Calculated properties

We ran r2SCAN meta-GGA on a neutral vacant germanium site (Va_Ge) in Ba1 Ge7 O24 Tm6 (P2₁/m) (Wyck. 4f, frac. coords [0.26, 0.67, 0.74], Ge-rich regime) and found that its change in the non-4f part of the net moment is 0.0 μ_B.